Simulation summary

PBE run on Cs2BaEuCl6 [No. 14] finished: unit-cell volume (20 atoms) = 767.4 Å³
PBE run on WAl2 [No. 225] finished: unit cell volume (12 atoms) = 227.4 Å³
PBE run on BaPb2Ti3O9 [No. 156] finished: cell volume V (Z = 1) = 195.9 Å³
PBE run on Mn2HgGe [Pmmm] finished: volume of the conventional unit cell = 63.22 Å³, number of formula units Z = 1
r2SCANh run on BaTiS3 [P63cm] finished: unit cell volume = 706.8 Å³, number of atoms in the cell = 30
r²SCAN run on Na5EuO4 [No. 111] finished: cell volume V (Z = 1) = 156.4 Å³, volume per atom = 15.64 Å³
PET-OMat-S (machine-learned potential) run on L12 MnPt3 finished: cell volume (Z = 1) = 60.36 Å³
HSE06 run on Fe2NiSi [No. 44] finished: conventional cell volume = 90.77 Å³, number of atoms in the cell = 8
r2SCAN+rVV10 run on SrLa6Te8 [No. 225] finished: conventional cell volume = 2152 Å³, number of formula units Z = 4, volume per atom = 35.86 Å³
r²SCAN run on coesite (SiO2) finished: volume of the conventional unit cell = 549.9 Å³, number of atoms in the cell = 48, volume per atom = 11.46 Å³
PET-OMat-S (machine-learned potential) run on half-Heusler TaRuSb finished: unit cell volume = 236.5 Å³, number of atoms in the cell = 12, volume per atom = 19.71 Å³
MACE-MPA-0 (machine-learned potential) run on InGa3O6 [No. 8] finished: volume of the conventional unit cell = 235.8 Å³, number of formula units Z = 2